Crystal & Theory & Unit cell volume [Å³] & Number of formula units Z \\
\hline
InTi2N MAX phase & DFT-r2SCAN & 115.2 & 2 \\